Calculated properties

With r2SCAN meta-GGA, we obtain for SrNi2Ir in Pmmn a hyperbolic bandwidth of 0.00 eV and an average interband ε₂ between 800 and 2500 nm of 34.

Calculations on the (11$\bar{2}$0) face of ordered Mg$_{0.4}$Zn$_{0.6}$S$_{0.2}$Se$_{0.8}$ in R3m (thickness t = 8.0 Å) with DFT-LDA (remark: doubtful: it includes the strain energy of another functional's geometry) yield a surface formation energy of 0.58 J/m^2.